DFT results

Calculations on Mg$_2$ZnN$_2$ (#139) (+1% [100] uniaxial strain) with HSE yield a calculated band gap of 1.28 eV.
With r²SCAN, we obtain for Ti3WMo2B4 (Amm2) a nearest neighbours (B–B) of 1.83 Å, a nearest neighbours (Mo–B) of 2.36 Å, a nearest neighbours (Ti–B) of 2.36 Å and a nearest neighbours (W–B) of 2.36 Å.
With r²SCAN, we obtain for LaYIrZn (F-43m) a shear modulus of 28.0 GPa, a Young's modulus of 75.9 GPa, a Poisson ratio of 0.36, a density of 8.88 g/cm³, a hydrostatic bulk modulus of 88.5 GPa and a universal anisotropy index of 0.10.
Calculations on a (111)-oriented surface of strontium nitrate (Sr(NO$_3$)$_2$) (#205) (terminated by 3 O over 3 O and 3 N, from the bulk band edges) with HSE yield a surface electron affinity of 3.93 eV.
With optB88-vdW, we obtain for BaSrPb$_4$Te$_6$ (#12) a calculated smallest direct gap of 1.329 eV.
With r²SCAN, we obtain for La5Pd5Cu2 (C2/m) a shear modulus of 16 GPa and a Young's modulus of 44 GPa.
With r2SCAN+rVV10, we obtain for Na$_4$NdSm$_3$Se$_8$ (#166) an energy above hull of 1 meV/atom and a density of 5.20 g/cm³.
With r²SCAN, we obtain for Fe$_2$Pd$_4$Au$_3$ (#12) a field gradient Vzz (Fe) of 3.15 ×10²¹ V/m² and a field gradient's asymmetry (Fe) of 0.48.
With r²SCAN, we obtain for Sc$_4$ZrIn$_3$ (#139) a mean Bader basin volume (Sc) of 13.9 Å³, a mean Bader basin volume (Zr) of 28.3 Å³ and a mean Bader basin volume (In) of 32.0 Å³.
With r²SCAN, we obtain for CeTeO$_5$ (#15) an energy above hull of 0.0 meV/atom, a cohesive energy of 5.07 eV/atom, a density of 5.82 g/cm³ and a formation energy with spin-orbit coupling of -2.141 eV/atom.
Calculations on Sc$_4$IrZnGa$_2$ (#166) with r²SCAN yield an interband ε2 (0.5 eV) of 53, an interband ε2 (0.75 eV) of 42, an interband ε2 (1 eV) of 27, an interband ε2 (1.25 eV) of 24, an interband ε2 (1.5 eV) of 21 and an interband ε2 (2 eV) of 17.
With r2SCAN+rVV10, we obtain for Ba2HgBiP (P21/m) an energy above hull of 6 meV/atom, a cohesive energy of 3.23 eV/atom, a density of 6.57 g/cm³ and a formation energy with spin-orbit coupling of -0.992 eV/atom.
Calculations on a Va$_{\mathrm{Cd}}^{0}$ center (site 1 of 2) in ordered Cd$_{0.5}$Zn$_{0.5}$S (#25) (24-atom supercell, referenced to the pure elements) with SevenNet-0+D3(BJ) (machine-learned potential) yield a formation energy of 3.30 eV.
With r²SCAN, we obtain for Zr$_6$AgBi (#69) a colour CIELAB (L*) of 77, a colour CIELAB (a*) of 2, a colour CIELAB (b*) of -1 and a colour CIELAB (C*) of 3.
With r²SCAN, we obtain for Fr$_3$Ag$_2$F$_6$ (#139) a volume of 22.0 Å³/atom.
With MACE-MPA-0 (machine-learned potential), we obtain for La$_2$PdCuSb$_2$O$_2$ (#115) an elastic constant C44 of 28.47 GPa, a Poisson's ratio (Hill average) of 0.325, a longitudinal speed of sound in a polycrystal of 3.930 km/s, a transverse speed of sound in a polycrystal of 2.001 km/s and an elastic Debye temperature of 243.6 K.
With r²SCAN, we obtain for Cu2MgSn3S8 (R-3m) (at 300 K) a frequency below which heat is carried (50%) of 31 cm-1 and a frequency below which heat is carried (90%) of 160 cm-1.
With r²SCAN, we obtain for Ta$_4$Mn$_2$N (#227) a sizes of spin moments (with spin-orbit coupling, Mn) of 2.38 μB.
Calculations on MgBe$_2$H$_6$ (#15) with r2SCAN+rVV10 yield a shear modulus of 26 GPa and a Young's modulus of 63 GPa.
With HSE, we obtain for Ta$_3$TiRh$_2$ (#99) a volume of 16.3 Å³/atom.
Calculations on AgMn3Cr8S16 (R3m) with r²SCAN yield a formation energy of -1.03 eV/atom.
Calculations on an O$_{\mathrm{i}}^{0}$ center in LaAu$_2$Ge$_2$ (#129) (supercell of 40 atoms) with GGA-PBEsol yield a density of states within about 0.4 eV of the Fermi level of 0.343 states/eV per atom.
With r²SCAN, we obtain for NbNi$_{12}$Sb$_3$ (#123) a bulk modulus of 191 GPa.
Calculations on In4GaN5 (Imm2) with GGA-PBEsol yield a bulk modulus of 143 GPa.
Calculations on the inner-shell 3d electrons of Pd atoms in SrPdPtSi$_2$ (#119) (reference: palladium, in space group 225) with r²SCAN yield a binding energy from the Fermi level of 336.79 eV, a binding energy shift of 1.71 eV, an initial state part of the shift of 1.16 eV and a screening part of the shift of 0.55 eV.
Calculations on C8H24MnN2Se10Sn4 (I-4) with r2SCAN+rVV10 shifted to the HSE06 gap yield a calculated onset above band gap of 0.12 eV, an onset of direct absorption at 10 per μm of 2.83 eV, a direct absorption at 589 nm of 0.00 per μm and an efficiency of an ideal solar cell 0.5 μm thick by direct absorption of 16.8 %.
With r²SCAN, we obtain for Ti3Nb3Ge2Si (P-62m) a plasma frequency of 2.03 eV, a rms Fermi velocity of 2.27 ×10⁵ m/s, a resistivity times mean free path of 28.5 ×10⁻¹⁶ Ω m², a lowest plasma frequency of 1.65 eV, a highest plasma frequency of 2.20 eV and a resistivity times mean free path along best axis of 24.6 ×10⁻¹⁶ Ω m².
Calculations on InPS$_4$ (#112) with r2SCAN+rVV10 shifted to the HSE06 gap yield an onset of direct absorption at 1 per μm of 3.73 eV, a calculated onset above band gap of 0.47 eV, an onset of direct absorption at 10 per μm of 4.41 eV, a direct absorption at 589 nm of 0.00 per μm and an efficiency of an ideal solar cell 0.5 μm thick by direct absorption of 0.5 %.
With r²SCAN, we obtain for Sr$_7$Ge$_3$ (#186) a shear modulus of 11.9 GPa, a Young's modulus of 30.5 GPa, a Poisson ratio of 0.28, a density of 3.60 g/cm³, a hydrostatic bulk modulus of 22.3 GPa and a universal anisotropy index of 0.54.
With r2SCAN+rVV10, we obtain for MgZn$_2$S$_3$ (#44) a net magnetic moment of 0.00 μB/atom.
With r2SCAN+rVV10, we obtain for a film of cubic YPt$_3$(111) on trigonal Se(10-10) (remark: this method failed a lab check: work of separation) a work of separation of 1.89 J/m².
Calculations on Ag2Au3Ge (Cmmm) with r²SCAN yield a field gradient Vzz (Ag) of -0.76 ×10²¹ V/m², a field gradient's asymmetry (Ag) of 0.84, a field gradient Vzz (Ge) of -3.27 ×10²¹ V/m², a field gradient's asymmetry (Ge) of 0.51, a quadrupole coupling size (Ge) of 15.5 MHz and a highest NQR line (Ge) of 2.52 MHz.